Simulation summary

| formula | space group | theory | remark | total spin moment per formula unit [μB] |
|---|---|---|---|---|
| Ba2SrIrO6 | C2/m | HSE06 | other calculations of this phase find no net moment | 3.0 |
| As4S | Cmcm | r2SCAN | - | 0.00 |
| Ag2Te | Im-3m | PBE | - | 0.00 |
| SrAlO2F | Cc | r2SCAN | - | 0.00 |
| CdCuAl4O8 | F-43m | PBEsol | another spin order may be lower | 0.95 |
| TlSr8Cu15O16 | C2/m | HSEsol | - | 0.00 |
| Y2InN | Cmcm | r2SCAN | the magnetic order is undecided | 0.61 |
| SrCuScSe3 | P21/m | HSEsol | - | 0.00 |
| SnTe2 | P-3m1 | vdW-DF3-opt2 | - | 0.00 |
| CaLaCo2Ni6B2 | Cmmm | r2SCAN | - | 0.00 |
| ZnSiO3 ilmenite | - | HSE06 | - | 0.00 |
| (SCl3)(SO3Cl) | P3 | r2SCAN+D4 | - | 0.00 |